We ran r2SCAN on CuNi(OH)₂F₂ (Fdd2, #43) and found that its unit cell volume (Z = 8) is 550.4 Å³ and its volume per atom is 8.600 Å³.

When NiCuGa₂ (I4̄m2, #119) is calculated with HSE06, the unit cell volume (8 atoms) is 102.1 Å³.

We ran PET-MAD-S 1.6 (machine-learned potential) on AgZn₂InSe₄ (Pm, #6) and found that its unit cell volume (8 atoms) is 202.6 Å³.

We ran r²SCAN+D3(BJ) on face-centered cubic gold and found that its unit cell volume is 68.87 Å³ and its number of atoms in the cell is 4.

We ran r2SCAN on delafossite LaCuO₂ and found that its unit cell volume (hexagonal axes) is 217.1 Å³ and its number of atoms in the cell is 12.

We ran r²SCAN+U on Mg₇GeV₁₅O₃₁(OH) (P1, #1) and found that its unit cell volume (Z = 1) is 597.0 Å³ and its volume per atom is 10.66 Å³.

We ran r²SCAN+rVV10 on GeTe (R-3m) and found that its unit cell volume (hexagonal axes, 12 atoms) is 341.5 Å³.

When Nb₆TaMo₄Ti (Immm, #71) is calculated with PBEsol, the unit cell volume (24 atoms) is 397.5 Å³.

When BaRu₃O₉ (P2₁/m, #11) is calculated with r2SCAN, the unit cell volume (26 atoms) is 333.6 Å³.

We ran r2SCAN on Y₄Pt₄O₁₃ (Imm2, #44) and found that its unit cell volume (Z = 2) is 519.1 Å³ and its volume per atom is 12.36 Å³.

When Zr2Ga3 (Cmcm) is calculated with r2SCAN, the unit cell volume is 367.1 Å³, the number of atoms in the cell is 20 and the volume per atom is 18.36 Å³.

We ran r2SCAN on CaPt₂GaAl (I4̄m2, #119) and found that its unit cell volume is 188.3 Å³ and its number of formula units Z is 2.

When RePBr (P-6m2) is calculated with rVV10, the unit cell volume (Z = 2) is 115.0 Å³.

We ran r2SCAN on Fe₂PtCu (Pmmn, #59) and found that its unit cell volume (Z = 2) is 102.8 Å³.

When monoclinic gallium(III) sulfide is calculated with PBE, the unit cell volume is 461.6 Å³ and the number of atoms in the cell is 20.

When Ba₂YGaTe₅ (Cmc2₁, #36) is calculated with r2SCAN, the unit cell volume is 1308 Å³ and the number of formula units Z is 4.

When SrYIn₄ (I4̄m2, #119) is calculated with HSE06, the unit cell volume (12 atoms) is 356.6 Å³ and the volume per atom is 29.72 Å³.

We ran MACE-MPA-0 (machine-learned potential) on CoSi₂ (cobalt disilicide) (P6/mmm, #191) and found that its unit cell volume is 36.20 Å³ and its number of formula units Z is 1.

We ran r2SCAN on Ba7W4O19 (C2/m) and found that its unit cell volume is 891.6 Å³ and its number of formula units Z is 2.

We ran r2SCAN on B2 nickel beryllide and found that its unit cell volume (Z = 1) is 17.34 Å³.

We ran rVV10 on BiSbAs₂O₈ (Pm, #6) and found that its unit cell volume is 181.0 Å³ and its number of atoms in the cell is 12.

When LiTaIrAl (F-43m) is calculated with PBEsol, the unit cell volume (16 atoms) is 227.5 Å³ and the volume per atom is 14.22 Å³.

We ran HSEsol on Na2W2O7 (Cmce) and found that its unit cell volume is 1250 Å³ and its number of formula units Z is 8.

We ran r²SCAN+rVV10 on TaO₂Cl₂ (C2/c, #15) and found that its unit cell volume (Z = 8) is 734.4 Å³.